DFT results

yttrium monotelluride in P-6m2; r²SCAN; unit cell volume (Z = 1): 59.27 Å³; volume per atom: 29.63 Å³
B4AlSb3As2 in Imm2; r²SCAN; unit cell volume (Z = 2): 362.8 Å³
ferrous molybdate in I-4m2; r2SCAN+U; cell volume: 317.2 Å³; number of formula units Z: 2; volume per atom: 26.43 Å³
Zn5SSe4 in R3m; Stillinger-Weber (force field); unit cell volume (hexagonal axes): 666.2 Å³; number of formula units Z: 3
Rh2TiTe7 in Pmmn; r2SCAN+D4; unit-cell volume: 528.0 Å³; number of formula units Z: 2
ZrHf2S4Se2 in P3m1; PET-MAD-S 1.6+D3(BJ) (machine-learned potential); cell volume: 209.8 Å³; number of formula units Z: 1; volume per atom: 23.31 Å³
BiSc3Te3 in P21/m; r2SCAN+rVV10; volume of the unit cell: 410.1 Å³; number of atoms in the cell: 14
Li4CaMgSn2 in R-3m; MACE-MPA-0 (machine-learned potential); volume of the unit cell (hexagonal axes): 480.4 Å³; number of atoms in the cell: 24
CaCu2O2 in I41/amd; vdW-DF3-opt2; unit cell volume (20 atoms): 259.8 Å³
TaMo2 in Fd-3m; LDA; unit cell volume: 390.1 Å³; number of atoms in the cell: 24
ZnAl3GeN5 in P1; r²SCAN; conventional cell volume: 215.8 Å³; number of atoms in the cell: 20
LiAl(CO3)2 in I-42d; HSE06; unit-cell volume (40 atoms): 491.6 Å³; volume per atom: 12.29 Å³
ordered Sn0.5Si0.25Ge0.25N in Cm; PET-OMat-S (machine-learned potential); conventional cell volume: 218.4 Å³; number of atoms in the cell: 16
tungstia in I23; r2SCAN+U; unit cell volume (Z = 8): 427.5 Å³; volume per atom: 13.36 Å³
InGa6P4Sb3 in Cm; PBEsol; conventional cell volume (28 atoms): 674.3 Å³
AlCu in P21/m; MACE-MPA-0 (machine-learned potential); unit-cell volume (8 atoms): 110.3 Å³